{"formula": "BaCa", "sg": "Pm-3m", "xc": "PBEsol, quasi-harmonic to first order, at constant pressure, with the electrons' part, if any", "molar heat capacity Cp at 300 K using the PBEsol functional [J/(mol K)]": 52.4}
{"formula": "Li₄NF", "sg": "I4₁/a", "xc": "PBEsol, quasi-harmonic to first order, at constant pressure, with the electrons' part, if any", "molar heat capacity Cp at 300 K using the PBEsol functional [J/(mol K)]": 115.2}
{"formula": "MgHfN₂", "sg": "I4₁/amd", "xc": "PBEsol, quasi-harmonic to first order, at constant pressure", "molar heat capacity Cp at 300 K using the PBEsol functional [J/(mol K)]": 78.0}
{"formula": "CaRu2P2", "sg": "I4/mmm", "xc": "PBEsol, quasi-harmonic to first order, at constant pressure, with the electrons' part, if any", "molar heat capacity Cp at 300 K using the PBEsol functional [J/(mol K)]": 112.5}